[r²SCAN] monoclinic GaZn11Sr (#12): spectral width of the hyperbolic regime = 0.00 eV, mean interband ε″ (800–2500 nm) = 70